Simulation summary

| Formula | Space group | Case | Theory | Remark | Formation energy for EF in the middle of the band gap [eV] |
|---|---|---|---|---|---|
| In2AgPSe2 | I-4m2 | Cr on the In site, at the allowed chemical potentials that minimize its formation energy | r²SCAN+rVV10 with HSE06 band edges | further charges may be stable | 1.63 |
| Li3Zn2SbO6 | C2/m | Sb on Zn's site, in the growth that favours it most | r²SCAN with HSE06 band edges | further charges may be stable | 0.84 |
| CuPt-ordered InAs0.5P0.5 | R3m | O on the As site, at the allowed chemical potentials that minimize its formation energy | r²SCAN+rVV10 with HSE06 band edges | - | 1.48 |
| ZnCa5O6 | C2/m | antisite Ca on the Zn sublattice, at the allowed chemical potentials that minimize its formation energy | r²SCAN with HSE06 band edges | further charges may be stable; Its formation energy is below zero at every Fermi level, so either the crystal takes up this defect in bulk, or a competing phase that would limit it isn't listed | -0.54 |
| K3SeO4F | I4/mcm | F monovacancy, at the allowed chemical potentials that minimize its formation energy | r²SCAN with HSE06 band edges | further charges may be stable | -0.84 |
| Ta3BiO9 | P21/m | O monovacancy, Wyck. 2e, frac. coords 0.09 0.25 0.98, defect's lowest-energy growth limit | r²SCAN with HSE06 band edges | further charges may be stable; By its imaginary polar vibration the perfect crystal would distort at 0 K, and these numbers are for the undistorted form | -0.16 |
| Ca8SrAs6 | R-3 | Se on the As site, at the allowed chemical potentials that minimize its formation energy | r²SCAN+rVV10 with HSE06 band edges | further charges may be stable | 0.27 |
| BeHg2Te3 | Cmc21 | antisite Hg on the Te sublattice, 4a site, fractional coordinates 0, 0.37, 0.84, growth limit where the defect forms most readily | r²SCAN+rVV10 with HSE06 band edges | further charges may be stable | 1.61 |
| rhombohedral AlBiO3 | - | Cl on the O site, at the allowed chemical potentials that minimize its formation energy | r²SCAN with HSE06 band edges | further charges may be stable | 3.29 |
| ordered Ga0.75Al0.25N | Cm | Mg on the Al site, at the allowed chemical potentials that minimize its formation energy | r²SCAN with HSE06 band edges | further charges may be stable | 0.74 |
| BaSi6ON8 | Imm2 | K on the Ba site, at the allowed chemical potentials that minimize its formation energy | r²SCAN with HSE06 band edges | further charges may be stable | 0.15 |
| calcium pyroselenite | Pbca | N on the O site, 8c site at fractional coordinates (0.24, 0.13, 0.77), growth optimized for forming this defect | r²SCAN with HSE06 band edges | - | 3.25 |